Calculations on gallium aluminum telluride (GaAlTe3) (space group No. 9) with DFT-r2SCAN yield a cell volume of 647.0 Å³ and a number of atoms in the cell of 20.